crystal & symmetry & system & theory & result \\
\hline
Hf$_{5}$P$_{6}$ & C2/m & - & DFT-r2SCAN & Re(ε) at 633 nm 4.2; imaginary part of the relative permittivity at 633 nm 11 \\
ZnY$_{4}$Se$_{3}$ & Pm-3m & - & DFT-r2SCAN & average QTAIM atomic volume of Y 16.6 Å3; average QTAIM atomic volume of Zn 32.4 Å3; average QTAIM atomic volume of Se 31.7 Å3 \\
C & Fd-3m & Ag on C's site & r2SCAN with HSE06 band edges & ε(2+/+) − E$_{v}$ 0.61 eV; E$_{c}$ − ε(2+/+) 4.70 eV; ε(+/0) − E$_{v}$ 2.06 eV; E$_{c}$ − ε(+/0) 3.24 eV; ε(0/-) − E$_{v}$ 3.09 eV; E$_{c}$ − ε(0/-) 2.21 eV \\
ScAgBaSe$_{3}$ & P2$_{1}$/m & zirconium on the scandium site, optimal growth conditions for forming the defect & r2SCAN+rVV10 with HSE06 band edges & energy of defect formation with the Fermi level at the gap centre 0.43 eV \\
Ba3STeSe & P2/c & superlattice period 2 + 2 & DFT-HSE06 & formation energy per atom -2.19 eV/atom \\
GeAs$_{2}$Te$_{4}$ & R-3m & -1.2% [1-100] uniaxial strain & r2SCAN+rVV10 & frequency of the lowest Γ-point optical mode (negative values denote imaginary frequencies) -65.87 cm⁻¹ \\
RhNiLa$_{2}$ & Amm2 & - & DFT-r2SCAN & average interband contribution to Im(ε) in the 800–2500 nm range 27 \\
Ho(SO$_4$)F & Pnma & - & DFT-r2SCAN & shortest S–O bond length 1.45 angstrom; shortest Ho–F bond length 2.17 angstrom \\
ZnPb$_{2}$I$_{6}$ & P-31m & - & evGW0@r2SCAN & theoretical E$_{gap}$ 3.68 eV \\
Sr$_{2}$PN$_{3}$ & Cmce & - & DFT-r2SCAN & bulk elastic modulus 112 GPa \\
Ni$_{12}$As$_{5}$ & I4/m & - & DFT-r2SCAN & CIELAB lightness 76; a* 1; colour coordinate b* 9; C* value in CIELAB color space 9 \\
vanadium pentoxide(311) & C2/m & terminated by O over V and O, from the bulk band edges & DFT-r2SCAN & surface ionization potential 8.61 eV \\
ZnBeMgSe$_{3}$ & P3m1 & - & DFT-PBEsol & formation energy per atom -0.83 eV/atom \\
Ni$_{3}$Hg$_{2}$TeO$_{8}$ & P2/c & - & r2SCAN+U & highest magnetic moment on any atom 1.68 Bohr magnetons; J$_{s}$ 0.00 T; energy of the lowest non-ferromagnetic order relative to the ferromagnetic state -4 meV per magnetic atom \\
Bi$_{2}$Ti$_{4}$N & I4/mmm & - & DFT-r2SCAN & resistivity–mean free path product along the worst axis 117 ×10⁻¹⁶ Ω m² \\
AlIn$_{2}$YN$_{4}$ & Pmm2 & - & DFT-r2SCAN & hole eff. mass (directional harmonic avg.) 1.753 m0; maximum zone-centre phonon frequency ω$_{max}$ of the modelled cell 692.1 cm⁻¹ \\